Q: What does r²SCAN+rVV10 give for Al$_{2}$NaRbTe$_{4}$ (P4/mcc, No. 124)?
A: The unit cell volume (16 atoms) is 497.3 Å³.

Task: estimate the MS2 result for Fe$_{2}$BaSe$_{3}$ (Pnma, No. 62).
Answer: unit cell volume 598.1 Å³ and number of atoms in the cell 24

Task: estimate the PET-OMat-S (machine-learned potential) result for YbAu2 (P6/mmm).
Answer: unit cell volume (Z = 1) 63.36 Å³

Task: estimate the rev-vdW-DF2 result for Zn2In2S5 (R3m).
Answer: unit cell volume (hexagonal axes, Z = 3) 599.9 Å³

Q: What does r2SCAN meta-GGA give for CeSiO (Cmcm)?
A: The unit cell volume is 215.9 Å³ and the number of atoms in the cell is 12.

Q: What does PET-OMAD-S (machine-learned potential) give for PdPtSi$_{2}$ (P2$_{1}$/m, No. 11)?
A: The unit cell volume (Z = 2) is 117.7 Å³.

Q: What does PET-MAD-S 1.6 (machine-learned potential) give for D019 SnMg$_{3}$?
A: The unit cell volume (8 atoms) is 178.2 Å³.

Task: estimate the DFT (PBEsol) result for Al$_{2}$GaInSb$_{4}$ (I$\bar{4}$, No. 82).
Answer: unit cell volume (16 atoms) 484.2 Å³ and volume per atom 30.26 Å³

Task: estimate the SevenNet-0 (machine-learned potential) result for zinc-blende GaP (F-43m).
Answer: unit cell volume 167.1 Å³ and number of atoms in the cell 8

Task: estimate the r2SCAN meta-GGA result for InLuSe$_{2}$ (R3m, No. 160).
Answer: unit cell volume (hexagonal axes) 331.7 Å³ and number of formula units Z 3

Q: What does DFT-LDA give for wurtzite magnesium telluride?
A: The unit cell volume is 128.8 Å³ and the number of formula units Z is 2.

Task: estimate the r2SCAN meta-GGA result for EuSnB$_{2}$O$_{6}$ (R$\bar{3}$, No. 148).
Answer: unit cell volume (hexagonal axes, 30 atoms) 357.3 Å³

Q: What does r2SCAN meta-GGA give for Mg$_{3}$Se$_{2}$Te (Imm2, No. 44)?
A: The unit cell volume is 343.1 Å³ and the number of formula units Z is 2.

Task: estimate the HSE06 hybrid DFT result for KSbB$_{2}$O$_{6}$ (Cc, No. 9).
Answer: unit cell volume 501.2 Å³, number of atoms in the cell 40 and volume per atom 12.53 Å³

Q: What does r²SCAN+rVV10 give for AsO$_{2}$ (arsenic dioxide) (P$\bar{1}$, No. 2)?
A: The unit cell volume (Z = 4) is 157.9 Å³ and the volume per atom is 13.16 Å³.

Task: estimate the r²SCAN-L result for PtSi2 (Fm-3m).
Answer: unit cell volume 194.8 Å³, number of atoms in the cell 12 and volume per atom 16.24 Å³